{"formula": "TlS3Cl", "sg": "P-1", "xc": "r2SCAN+rVV10", "unit cell volume [Å³]": 261.7, "number of atoms in the cell": 10}
{"formula": "barium iridium hydride Ba2IrH5", "sg": "Pmn21", "xc": "r2SCAN", "unit cell volume [Å³]": 263.4, "number of atoms in the cell": 16}
{"formula": "lead bismuth sulfide PbBi2S4", "sg": "R-3m", "xc": "r2SCAN", "unit cell volume (hexagonal axes) [Å³]": 568.9, "number of formula units Z": 3, "volume per atom [Å³]": 27.09}
{"formula": "LiK3S2", "sg": "P-4m2", "xc": "AM05", "unit cell volume [Å³]": 178.4, "number of atoms in the cell": 6, "volume per atom [Å³]": 29.74}
{"formula": "intermetallic ZrPt2", "sg": "Immm", "xc": "r2SCAN", "unit cell volume (Z = 2) [Å³]": 104.9, "volume per atom [Å³]": 17.48}
{"formula": "intermetallic Ti3Al5", "sg": "P4/mmm", "xc": "PBE", "unit cell volume (Z = 1) [Å³]": 128.2}
{"formula": "intermetallic TaIr", "sg": "Pmma", "xc": "PET-OMAD-S (machine-learned potential)", "unit cell volume (Z = 6) [Å³]": 187.4}
{"formula": "In6Al2N4As3P", "sg": "Cm", "xc": "PET-OMat-S (machine-learned potential)", "unit cell volume (Z = 2) [Å³]": 722.7}
{"formula": "Ba2YTaO6", "sg": "Fm-3m", "xc": "revPBE", "unit cell volume (40 atoms) [Å³]": 628.0}
{"formula": "intermetallic CaMg14Nb", "sg": "P-6m2", "xc": "r2SCAN+D3(BJ)", "unit cell volume (16 atoms) [Å³]": 357.8}
{"formula": "Hf3FeRh2", "sg": "P4/mmm", "xc": "PET-OMat-S (machine-learned potential)", "unit cell volume [Å³]": 100.5, "number of atoms in the cell": 6, "volume per atom [Å³]": 16.75}
{"formula": "intermetallic Ti2VCu", "sg": "P42/mmc", "xc": "r2SCAN", "unit cell volume (8 atoms) [Å³]": 115.0}
{"formula": "TiSi2 (titanium disilicide)", "sg": "Pnma", "xc": "PBE", "unit cell volume (Z = 4) [Å³]": 175.2}
{"formula": "Ga5N3Se2S", "sg": "Pmm2", "xc": "r2SCAN", "unit cell volume (11 atoms) [Å³]": 174.1, "volume per atom [Å³]": 15.83}
{"formula": "Au9CuAg2", "sg": "Cmmm", "xc": "r2SCAN", "unit cell volume (24 atoms) [Å³]": 408.5}
{"formula": "Ni2PdF6", "sg": "P42/mnm", "xc": "r2SCAN+U", "unit cell volume (Z = 2) [Å³]": 217.4, "volume per atom [Å³]": 12.08}
{"formula": "intermetallic Hf6W3Pd2Au", "sg": "Cmmm", "xc": "SOGGA", "unit cell volume (24 atoms) [Å³]": 426.8}
{"formula": "AlB2-type zirconium diboride", "sg": "P6/mmm", "xc": "r2SCAN+rVV10", "unit cell volume (3 atoms) [Å³]": 30.75, "volume per atom [Å³]": 10.25}
{"formula": "ThNi", "sg": "Pnma", "xc": "r2SCAN", "unit cell volume (16 atoms) [Å³]": 342.7}
{"formula": "intermetallic Sc5GaSn3", "sg": "P63/mcm", "xc": "r2SCAN", "unit cell volume (18 atoms) [Å³]": 396.0}
{"formula": "NbW3Se4Te4", "sg": "Pm", "xc": "PBE+D3(BJ)", "unit cell volume (Z = 1) [Å³]": 268.1}
{"formula": "Ta2InAl", "sg": "I-4m2", "xc": "MACE-MPA-0 (machine-learned potential)", "unit cell volume [Å³]": 141.8, "number of atoms in the cell": 8, "volume per atom [Å³]": 17.73}
{"formula": "intermetallic LaGa2", "sg": "Fd-3m", "xc": "HSE06", "unit cell volume [Å³]": 524.1, "number of atoms in the cell": 24}
{"formula": "lead zinc sulfide Pb4ZnS5", "sg": "I4", "xc": "PBEsol", "unit cell volume [Å³]": 479.7, "number of formula units Z": 2, "volume per atom [Å³]": 23.99}